Calculated properties

MACE-MPA-0 (machine-learned potential) predicts that LiAg<sub>3</sub> (I4/mmm, tetragonal) has a unit-cell volume of 138.7 Å³ and a number of formula units Z of 2. r²SCAN+U predicts that Co2NaTeO6 (R3, #146) has a unit-cell volume (hexagonal axes, Z = 3) of 326.1 Å³. Stillinger-Weber (force field) predicts that Hg2SSe (R3m) has a unit-cell volume (hexagonal axes) of 318.8 Å³ and a number of formula units Z of 3. r2SCAN gives Sc<sub>2</sub>BAs<sub>3</sub>O<sub>12</sub> (P6<sub>3</sub>/m, hexagonal) a unit-cell volume of 487.8 Å³ and a number of atoms in the cell of 36. SG4 gives WC-type RuB a unit-cell volume of 19.79 Å³ and a number of formula units Z of 1. N12 gives ZnHg<sub>3</sub>S<sub>2</sub>TeSe (Imm2, orthorhombic) a unit-cell volume (32 atoms) of 869.7 Å³. r²SCAN+D3(BJ)-ATM gives LaY<sub>2</sub>O<sub>4</sub>I (P4/mmm, tetragonal) a unit-cell volume (8 atoms) of 151.4 Å³. PBE+D3(BJ) predicts that LaYO<sub>2</sub>I<sub>2</sub> (Imma, orthorhombic) has a unit-cell volume of 591.6 Å³ and a number of atoms in the cell of 24.